Simulation summary

Crystal & Space group & Functional & Remark & Result \\
\hline
CaAg$_{2}$Au & I4/mmm & r2SCAN & - & unit cell volume (Z = 2) 159.0 Å³ \\
Mo2NbN3 & P-6 & SevenNet-0 (machine-learned potential) & - & unit cell volume 67.26 Å³; number of atoms in the cell 6 \\
RhNi$_{3}$ & Pmmn & HSEsol & doubtful: the cell isn't fully relaxed & cell volume V 93.44 Å³; number of formula units Z 2; volume per atom 11.68 Å³ \\
WNbPt$_{2}$ & Cmmm & BLYP & - & conventional cell volume 133.7 Å³; number of atoms in the cell 8; volume per atom 16.71 Å³ \\